{"compound": "Sn4CaSr3O12", "space_group": "#6", "system": "(010)-oriented surface, outermost layer SrCaO2, subsurface O, from the bulk band edges", "method": "DFT-r2SCAN", "surface EA [eV]": 2.03}
{"compound": "anti-K2NiF4-type Bi2Ca4O", "system": "O-site N, in the growth regime where the defect forms most readily", "method": "r²SCAN+rVV10 with HSE06 band edges", "midgap formation energy [eV]": -0.40}
{"compound": "RhFeCoO4", "space_group": "#91", "method": "r²SCAN+U", "magnetic moment at the Co site [μB]": -2.45, "magnetic moment at the Fe site [μB]": 3.98}
{"compound": "ScY2Te2", "space_group": "#127", "method": "r²SCAN+rVV10", "number of 5p electrons per tellurium atom in filled states": 4.4, "occupied Te 5p band center relative to the Fermi level [eV]": -4.60}
{"compound": "zinc hexafluorostannate", "space_group": "#148", "system": "electrons", "method": "r²SCAN + SOC", "thermoelectric power (TEP) at 300 K with doping of 1e+18 per cubic centimetre [uV/K]": -415, "thermoelectric power (TEP) at 300 K with doping of 1e+19 per cubic centimetre [uV/K]": -223, "thermoelectric power (TEP) at 300 K with doping of 1e+20 per cubic centimetre [uV/K]": -74}
{"compound": "GeO2(110) (P42/mnm)/InAs(110) (F-43m) junction", "method": "r²SCAN+rVV10", "interfacial work of separation [J/m²]": 1.11, "shortest interatomic distance across the interface [Å]": 2.16, "interface dipole [eV]": 1.48}
{"compound": "double perovskite TiCa2SiO6", "method": "DFT-r2SCAN", "highest ν_NQR(O) [MHz]": 0.923}
{"compound": "Al2Au8Mn", "space_group": "#2", "method": "DFT-r2SCAN", "mean atoms-in-molecules (AIM) charge on Mn [e]": 1.09, "mean atoms-in-molecules (AIM) charge on Au [e]": -0.64, "mean atoms-in-molecules (AIM) charge on Al [e]": 2.02}
{"compound": "Y2MnAuC", "space_group": "P4/mmm", "method": "r²SCAN + SOC", "magnetic anisotropy energy density [MJ/m³]": -2.77, "magnetocrystalline energy [meV per magnetic atom]": -1.7}
{"compound": "Pt2Ni5Co5", "space_group": "#12", "method": "DFT-r2SCAN", "nearest-neighbour bond length d(Co–Ni) [Å]": 2.42, "Ni–Ni nearest-neighbor distance [Å]": 2.44, "Co–Co nearest-neighbor distance [Å]": 2.46, "nearest-neighbour bond length d(Ni–Pt) [Å]": 2.50}
{"compound": "BiSrBa3O6", "space_group": "#148", "method": "DFT-r2SCAN", "1D u_rms(Ba) at 298 K [Å]": 0.095, "1D u_rms(Sr) at 298 K [Å]": 0.091, "1D u_rms(Bi) at 298 K [Å]": 0.077, "1D u_rms(O) at 298 K [Å]": 0.117}
{"compound": "PdCs2BrCl3", "space_group": "#38", "method": "r²SCAN+rVV10", "electron effective mass along the c axis [mₑ]": 0.88, "electron m* (∥ b) [mₑ]": 1.0, "electron effective mass along [100] [mₑ]": 49}
{"compound": "Fm-3m Au(111) on P63/mmc Li3P(10-10)", "method": "r²SCAN+rVV10", "shortest interatomic distance across the interface [Å]": 2.40, "interface dipole [eV]": 2.71}
{"compound": "CdAuKTe2", "space_group": "#13", "method": "mBEEF", "remark": "doubtful: it relaxed to a cell whose proportions differ from the given one's by over 8%", "theoretical smallest direct gap [eV]": 2.472}
{"compound": "Ba2Al6O11", "space_group": "Pnnm", "system": "(001) surface, ending in 2 O (out of AlO4) over 2 Al, from the bulk band edges", "method": "DFT-r2SCAN", "surface IP [eV]": 6.46}
{"compound": "BaCo2P2O8", "space_group": "#148", "method": "r²SCAN+U", "effective density of states in the valence band at 300 K [per cm³]": 6.9e+20, "splitting between the top valence band and the next same-spin band [eV]": 0.50, "energy separation between the spin-up and spin-down valence-band maxima [eV]": 0.35}
{"compound": "AgP15", "space_group": "#2", "method": "r²SCAN+rVV10 shifted to the HSE06 gap", "RI (long-wavelength limit)": 3.21, "electronic part of the relative permittivity (εel)": 10.3, "optical constant n at 589 nm": 3.85, "Δn (long-wavelength limit)": 0.385, "optical anisotropy Δn (589 nm)": 0.766, "E_onset (direct absorption, α = 1/μm) [eV]": 1.97}
{"compound": "SnIn2Y", "space_group": "#123", "method": "DFT-r2SCAN", "mean Y Bader volume [Å³]": 17.2, "mean In Bader volume [Å³]": 26.5, "mean Sn Bader volume [Å³]": 30.0}
{"compound": "CaCrF5", "space_group": "C2/c", "method": "r²SCAN+U and HSE06", "max. polar LO freq. [cm⁻¹]": 713}
{"compound": "CaLa2YRh", "space_group": "P4/mmm", "method": "DFT-r2SCAN", "formation energy per atom [eV/atom]": -0.31}
{"compound": "SnZnMgO4", "space_group": "#74", "method": "DFT-r2SCAN", "1D u_rms(Mg) at 298 K [Å]": 0.072, "1D u_rms(Zn) at 298 K [Å]": 0.074, "1D u_rms(Sn) at 298 K [Å]": 0.058, "1D u_rms(O) at 298 K [Å]": 0.070}
{"compound": "Nb3CN2", "space_group": "#155", "system": "neutral Nb monovacancy (site 1 of 2), 48-atom supercell, elemental reference states", "method": "MACE-MPA-0 (machine-learned potential)", "formation energy E_f [eV]": 2.07}
{"compound": "CoTaTi2", "space_group": "#139", "method": "DFT-r2SCAN", "remark": "doubtful: it includes the strain energy of another functional's geometry", "formation energy per atom [eV/atom]": -0.07}
{"compound": "SnLaSe", "space_group": "#139", "system": "neutral Se-on-Sn antisite, 30-atom simulation cell", "method": "DFT-PBEsol", "D(E) averaged from about 0.4 eV below to about 0.4 eV above EF [states/eV per atom]": 0.493}